Calculated properties

Within DFT-r2SCAN, orthorhombic SrPd<sub>2</sub>Al<sub>10</sub> (Cmcm) is found to have a convex hull distance ΔE<sub>hull</sub> of 31 meV per atom, an atomization energy per atom of 3.92 eV per atom, an electronic density of states at the Fermi level N(E<sub>F</sub>) of 0.36 per eV per atom, a Sommerfeld constant without mass enhancement of 11.2 mJ/(mol K²) and a density of 4.27 g cm⁻³.
monoclinic Ba<sub>2</sub>Ag<sub>2</sub>Al<sub>3</sub> (C2/m) was studied in DFT-r2SCAN, where its convex hull distance ΔE<sub>hull</sub> equals 59 meV per atom, its atomization energy per atom equals 3.18 eV per atom, its electronic density of states at the Fermi level N(E<sub>F</sub>) equals 0.53 per eV per atom, its Sommerfeld constant without mass enhancement equals 8.75 mJ/(mol K²) and its density equals 4.69 g cm⁻³.
Within DFT-r2SCAN, orthorhombic Y<sub>3</sub>IrPd<sub>2</sub> (Cmmm) is found to have a convex hull distance ΔE<sub>hull</sub> of 18 meV per atom, an atomization energy per atom of 5.52 eV per atom, an electronic density of states at the Fermi level N(E<sub>F</sub>) of 0.51 per eV per atom, a Sommerfeld constant without mass enhancement of 7.20 mJ/(mol K²), a density of 8.90 g cm⁻³ and a formation energy with SOC of -0.894 eV per atom.
Within DFT-r2SCAN, Ba2NiAsN (P4/mmm) is found to have a convex hull distance ΔE<sub>hull</sub> of 73 meV per atom, an atomization energy per atom of 4.09 eV per atom, an electronic density of states at the Fermi level N(E<sub>F</sub>) of 0.32 per eV per atom, a Sommerfeld constant without mass enhancement of 3.80 mJ/(mol K²) and a density of 5.82 g cm⁻³.
Within DFT-r2SCAN, monoclinic Bi<sub>4</sub>CrS<sub>7</sub> (C2/m) is found to have a convex hull distance ΔE<sub>hull</sub> of 55 meV per atom, an atomization energy per atom of 3.27 eV per atom, an electronic density of states at the Fermi level N(E<sub>F</sub>) of 0.03 per eV per atom, a Sommerfeld constant without mass enhancement of 0.8 mJ/(mol K²), a density of 6.27 g cm⁻³ and a formation energy with SOC of -0.390 eV per atom.
Within DFT-r2SCAN, monoclinic AgCu<sub>2</sub>PdF<sub>8</sub> (C2/m) is found to have a convex hull distance ΔE<sub>hull</sub> of 40 meV per atom, an atomization energy per atom of 3.41 eV per atom, an electronic density of states at the Fermi level N(E<sub>F</sub>) of 0.27 per eV per atom, a Sommerfeld constant without mass enhancement of 7.7 mJ/(mol K²) and a density of 5.32 g cm⁻³.
orthorhombic MgIrAuZn (Pmmm) was studied in DFT-r2SCAN, where its convex hull distance ΔE<sub>hull</sub> equals 49 meV per atom, its atomization energy per atom equals 3.81 eV per atom, its electronic density of states at the Fermi level N(E<sub>F</sub>) equals 0.24 per eV per atom, its Sommerfeld constant without mass enhancement equals 2.32 mJ/(mol K²), its density equals 13.26 g cm⁻³ and its formation energy with SOC equals -0.379 eV per atom.
ZrMn5Al7 (Cm) was studied in DFT-r2SCAN, where its convex hull distance ΔE<sub>hull</sub> equals 87 meV per atom, its atomization energy per atom equals 3.92 eV per atom, its electronic density of states at the Fermi level N(E<sub>F</sub>) equals 0.56 per eV per atom, its Sommerfeld constant without mass enhancement equals 17.3 mJ/(mol K²) and its density equals 4.75 g cm⁻³.
Within r²SCAN+rVV10, NaCuCrTe3 (P21/m) is found to have a convex hull distance ΔE<sub>hull</sub> of 24 meV per atom, an atomization energy per atom of 3.26 eV per atom, an electronic density of states at the Fermi level N(E<sub>F</sub>) of 0.28 per eV per atom, a Sommerfeld constant without mass enhancement of 4.02 mJ/(mol K²), a density of 5.75 g cm⁻³ and a formation energy with SOC of -0.502 eV per atom.
Within r²SCAN+rVV10, RbAg2IrBr8 (P-1) is found to have a convex hull distance ΔE<sub>hull</sub> of 47 meV per atom, an atomization energy per atom of 2.81 eV per atom, an electronic density of states at the Fermi level N(E<sub>F</sub>) of 0.64 per eV per atom, a Sommerfeld constant without mass enhancement of 18.0 mJ/(mol K²), a density of 5.45 g cm⁻³ and a formation energy with SOC of -0.601 eV per atom.
Within DFT-r2SCAN, Hf2Ge (I4/mcm) is found to have a convex hull distance ΔE<sub>hull</sub> of 0.0 meV per atom, an atomization energy per atom of 6.25 eV per atom, an electronic density of states at the Fermi level N(E<sub>F</sub>) of 0.37 per eV per atom, a Sommerfeld constant without mass enhancement of 2.58 mJ/(mol K²), a density of 12.39 g cm⁻³ and a formation energy with SOC of -0.719 eV per atom.
Within r²SCAN+rVV10, Sr3MnAs3 (Pnma) is found to have a convex hull distance ΔE<sub>hull</sub> of 57 meV per atom, an atomization energy per atom of 3.80 eV per atom, an electronic density of states at the Fermi level N(E<sub>F</sub>) of 0.28 per eV per atom, a Sommerfeld constant without mass enhancement of 4.62 mJ/(mol K²) and a density of 4.62 g cm⁻³.
Within DFT-r2SCAN, HfSbS (C2/m) is found to have a convex hull distance ΔE<sub>hull</sub> of 80 meV per atom, an atomization energy per atom of 5.01 eV per atom, an electronic density of states at the Fermi level N(E<sub>F</sub>) of 0.30 per eV per atom, a Sommerfeld constant without mass enhancement of 2.10 mJ/(mol K²), a density of 7.81 g cm⁻³ and a formation energy with SOC of -1.059 eV per atom.
Within DFT-r2SCAN, MoPd2Pt (I4/mmm) is found to have a convex hull distance ΔE<sub>hull</sub> of 75 meV per atom, an atomization energy per atom of 5.01 eV per atom, an electronic density of states at the Fermi level N(E<sub>F</sub>) of 0.60 per eV per atom, a Sommerfeld constant without mass enhancement of 5.60 mJ/(mol K²), a density of 14.01 g cm⁻³ and a formation energy with SOC of -0.131 eV per atom.
Within DFT-r2SCAN, tetragonal Y<sub>2</sub>Cu<sub>3</sub>GaAl<sub>4</sub> (P-4m2) is found to have a convex hull distance ΔE<sub>hull</sub> of 46 meV per atom, an atomization energy per atom of 4.20 eV per atom, an electronic density of states at the Fermi level N(E<sub>F</sub>) of 0.34 per eV per atom, a Sommerfeld constant without mass enhancement of 8.0 mJ/(mol K²) and a density of 5.20 g cm⁻³.
Within r²SCAN+rVV10, monoclinic Rb<sub>3</sub>CeTh<sub>2</sub>Se<sub>6</sub> (C2/m) is found to have a convex hull distance ΔE<sub>hull</sub> of 42 meV per atom, an atomization energy per atom of 4.82 eV per atom, an electronic density of states at the Fermi level N(E<sub>F</sub>) of 0.74 per eV per atom, a Sommerfeld constant without mass enhancement of 20.9 mJ/(mol K²), a density of 5.79 g cm⁻³ and a formation energy with SOC of -1.851 eV per atom.
Within DFT-r2SCAN, orthorhombic BaAg<sub>2</sub>AuZn (Imm2) is found to have a convex hull distance ΔE<sub>hull</sub> of 71 meV per atom, an atomization energy per atom of 2.85 eV per atom, an electronic density of states at the Fermi level N(E<sub>F</sub>) of 0.49 per eV per atom, a Sommerfeld constant without mass enhancement of 5.75 mJ/(mol K²), a density of 8.51 g cm⁻³ and a formation energy with SOC of -0.314 eV per atom.
orthorhombic ScSn (Pnma) was studied in DFT-r2SCAN, where its convex hull distance ΔE<sub>hull</sub> equals 67 meV per atom, its atomization energy per atom equals 4.27 eV per atom, its electronic density of states at the Fermi level N(E<sub>F</sub>) equals 0.50 per eV per atom, its Sommerfeld constant without mass enhancement equals 2.36 mJ/(mol K²), its density equals 5.72 g cm⁻³ and its formation energy with SOC equals -0.630 eV per atom.
Within DFT-r2SCAN, NbVAl (Imma) is found to have a convex hull distance ΔE<sub>hull</sub> of 107 meV per atom, an atomization energy per atom of 5.15 eV per atom, an electronic density of states at the Fermi level N(E<sub>F</sub>) of 0.72 per eV per atom, a Sommerfeld constant without mass enhancement of 5.07 mJ/(mol K²) and a density of 6.04 g cm⁻³.
Within DFT-r2SCAN, orthorhombic SrCuCrSe<sub>3</sub> (Cmcm) is found to have a convex hull distance ΔE<sub>hull</sub> of 65 meV per atom, an atomization energy per atom of 3.93 eV per atom, an electronic density of states at the Fermi level N(E<sub>F</sub>) of 0.05 per eV per atom, a Sommerfeld constant without mass enhancement of 0.78 mJ/(mol K²) and a density of 5.71 g cm⁻³.
Within DFT-r2SCAN, trigonal Hf<sub>2</sub>TiRh<sub>3</sub> (P-3m1) is found to have a convex hull distance ΔE<sub>hull</sub> of 92 meV per atom, an atomization energy per atom of 6.45 eV per atom, an electronic density of states at the Fermi level N(E<sub>F</sub>) of 1.09 per eV per atom, a Sommerfeld constant without mass enhancement of 15.42 mJ/(mol K²), a density of 12.01 g cm⁻³ and a formation energy with SOC of -0.830 eV per atom.
Within DFT-r2SCAN, tetragonal YMgPd<sub>6</sub> (P4/mmm) is found to have a convex hull distance ΔE<sub>hull</sub> of 16 meV per atom, an atomization energy per atom of 4.47 eV per atom, an electronic density of states at the Fermi level N(E<sub>F</sub>) of 0.85 per eV per atom, a Sommerfeld constant without mass enhancement of 16.08 mJ/(mol K²) and a density of 9.62 g cm⁻³.
Within DFT-r2SCAN, tetragonal TiVAl<sub>2</sub> (P4/mmm) is found to have a convex hull distance ΔE<sub>hull</sub> of 28 meV per atom, an atomization energy per atom of 4.51 eV per atom, an electronic density of states at the Fermi level N(E<sub>F</sub>) of 0.49 per eV per atom, a Sommerfeld constant without mass enhancement of 4.60 mJ/(mol K²) and a density of 4.12 g cm⁻³.
Within DFT-r2SCAN, Ba3Ir2Ga3 (Cmcm) is found to have a convex hull distance ΔE<sub>hull</sub> of 39 meV per atom, an atomization energy per atom of 4.12 eV per atom, an electronic density of states at the Fermi level N(E<sub>F</sub>) of 0.58 per eV per atom, a Sommerfeld constant without mass enhancement of 10.96 mJ/(mol K²), a density of 7.72 g cm⁻³ and a formation energy with SOC of -0.497 eV per atom.
Within r²SCAN+rVV10, Ba2SnBi3 (Pnma) is found to have a convex hull distance ΔE<sub>hull</sub> of 43 meV per atom, an atomization energy per atom of 3.34 eV per atom, an electronic density of states at the Fermi level N(E<sub>F</sub>) of 0.32 per eV per atom, a Sommerfeld constant without mass enhancement of 4.62 mJ/(mol K²), a density of 7.64 g cm⁻³ and a formation energy with SOC of -0.750 eV per atom.
rhombohedral BaAgAuIn (R3m) was studied in DFT-r2SCAN, where its convex hull distance ΔE<sub>hull</sub> equals 64 meV per atom, its atomization energy per atom equals 3.17 eV per atom, its electronic density of states at the Fermi level N(E<sub>F</sub>) equals 0.52 per eV per atom, its Sommerfeld constant without mass enhancement equals 4.92 mJ/(mol K²), its density equals 8.16 g cm⁻³ and its formation energy with SOC equals -0.491 eV per atom.
orthorhombic La<sub>3</sub>AlSn<sub>2</sub> (Pnma) was studied in DFT-r2SCAN, where its convex hull distance ΔE<sub>hull</sub> equals 58 meV per atom, its atomization energy per atom equals 4.42 eV per atom, its electronic density of states at the Fermi level N(E<sub>F</sub>) equals 0.53 per eV per atom, its Sommerfeld constant without mass enhancement equals 7.50 mJ/(mol K²), its density equals 6.02 g cm⁻³ and its formation energy with SOC equals -0.777 eV per atom.
Within DFT-r2SCAN, monoclinic Y<sub>3</sub>Ni<sub>4</sub>Al<sub>2</sub> (C2/m) is found to have a convex hull distance ΔE<sub>hull</sub> of 0.0 meV per atom, an atomization energy per atom of 4.78 eV per atom, an electronic density of states at the Fermi level N(E<sub>F</sub>) of 0.59 per eV per atom, a Sommerfeld constant without mass enhancement of 12.60 mJ/(mol K²) and a density of 5.72 g cm⁻³.
orthorhombic ZrB (Pnma) was studied in DFT-r2SCAN, where its convex hull distance ΔE<sub>hull</sub> equals 60 meV per atom, its atomization energy per atom equals 6.68 eV per atom, its electronic density of states at the Fermi level N(E<sub>F</sub>) equals 0.58 per eV per atom, its Sommerfeld constant without mass enhancement equals 2.74 mJ/(mol K²) and its density equals 6.23 g cm⁻³. Experimentally, ZrB (cubic, Fm-3m) has a density of 6.7 g/cm³ (theoretical density).
filled skutterudite EuPt<sub>4</sub>Ge<sub>12</sub> was studied in DFT-r2SCAN, where its convex hull distance ΔE<sub>hull</sub> equals 24 meV per atom, its atomization energy per atom equals 4.57 eV per atom, its electronic density of states at the Fermi level N(E<sub>F</sub>) equals 0.53 per eV per atom, its Sommerfeld constant without mass enhancement equals 21.1 mJ/(mol K²), its density equals 9.22 g cm⁻³ and its formation energy with SOC equals -0.362 eV per atom. Experimentally, EuPt4Ge12 (Im-3) has a Sommerfeld coefficient of 219 mJ/(mol K²) (filled skutterudite).
Within DFT-r2SCAN, tetragonal PuMnRuSi<sub>2</sub> (I-4m2) is found to have a convex hull distance ΔE<sub>hull</sub> of 0.0 meV per atom, an atomization energy per atom of 5.12 eV per atom, an electronic density of states at the Fermi level N(E<sub>F</sub>) of 0.64 per eV per atom, a Sommerfeld constant without mass enhancement of 7.50 mJ/(mol K²), a density of 9.13 g cm⁻³ and a formation energy with SOC of -0.702 eV per atom.
rhombohedral In<sub>6</sub>Ga<sub>7</sub> (R-3m) was studied in DFT-r2SCAN, where its convex hull distance ΔE<sub>hull</sub> equals 96 meV per atom, its atomization energy per atom equals 2.54 eV per atom, its electronic density of states at the Fermi level N(E<sub>F</sub>) equals 0.41 per eV per atom, its Sommerfeld constant without mass enhancement equals 12.5 mJ/(mol K²) and its density equals 6.84 g cm⁻³.